r²SCAN gives Ag₄Lu [I4/m, #87] a plasma frequency of 4.94 eV, a rms Fermi velocity of 7.32 ×10⁵ m/s, a resistivity times mean free path of 16.0 ×10⁻¹⁶ Ω m², a lowest plasma frequency of 4.89 eV, a highest plasma frequency of 5.03 eV and a resistivity times mean free path along best axis of 14.7 ×10⁻¹⁶ Ω m². r²SCAN gives CoFeLaP₂ [I4̄m2, #119] a resistivity times mean free path along worst axis of 18.4 ×10⁻¹⁶ Ω m². HSE predicts that BaLaScO4 [Pnma] has a net moment of 0.00 μB/atom. r²SCAN gives Ti₂NdLiO₆ [Pmc2₁, #26] (at 300 K) a median free path (heat carriers) of 38 nm, a median speed (heat carriers) of 3.6 km/s and a median lifetime (heat carriers) of 8.8 ps. r²SCAN gives the (110) face of Nb₈BaO₁₄ [Pbam, #55] (half a layer of Ba₂O₂ termination above Nb) a mean surface energy of 1.32 J/m² and a mean tensile surface stress averaged over directions of -0.4 N/m. r²SCAN predicts that TiHfSbAs [P6₃mc, #186] has a field gradient Vzz (Hf) of -5.08 ×10²¹ V/m², a field gradient's asymmetry (Hf) of 0.00, a quadrupole coupling size (Hf) of 414 MHz, a highest NQR line (Hf) of 88.7 MHz, a field gradient Vzz (Ti) of -1.41 ×10²¹ V/m² and a field gradient's asymmetry (Ti) of 0.00. PBEsol+D3 predicts that RbKH2S2O6 [P1] has a calculated band gap of 4.83 eV. r²SCAN gives GaPdSm [Pnma, #62] a states at the Fermi level of 0.56 per eV per atom.